Computed values

Compound, Symmetry, Theory, Formation energy [eV per atom]
Co1 Cr2 Se4, No. 12, r²SCAN, -0.68
In1 N4 Sc2 Y1, No. 111, PET-MAD-S 1.6 (machine-learned potential), -1.38
Hf1 Li1 Rh1 Sn1, No. 216, r2SCAN+rVV10, -0.78
Ce1 Rb3 Se8 Y3, No. 166, r2SCAN+rVV10, -1.99